Task: estimate the HSE06 hybrid DFT result for Li3Pu3VS8 in #166.
Answer: calculated energy gap for one spin direction 3.11 eV

Task: estimate the HSE06 hybrid DFT result for Fr2Cu3CoF12 in C2/m.
Answer: calculated energy gap for one spin direction 2.76 eV